Crystal & Space group & System & Method & Remark & Result \\
\hline
Mg$_{5}$SnSe$_{4}$Te$_{2}$ & Pmm2, no. 25 & - & PET-OMAD-S (machine-learned potential) & - & average volume per atom 23.6 Å3/atom \\
NbP4O12 & C2/c & - & r2SCAN & - & average spin moment m$_{s}$ per Nb site including the moments it induces 1 μB \\
TiSi$_{3}$O$_{8}$ & P2/m, no. 10 & +1.5% biaxial strain in the (001) plane & revTPSS & - & average volume per atom 8.7 Å3/atom \\
chalcopyrite MgSiP2 & I-42d & interstitial Si, in the growth that favours it most & r2SCAN with HSE06 band edges & further charges may be stable & formation energy (charge +2, Fermi level at VBM) 1.50 eV; formation energy (charge +1, Fermi level at VBM) 2.42 eV; formation energy (charge 0, Fermi level at VBM) 3.34 eV \\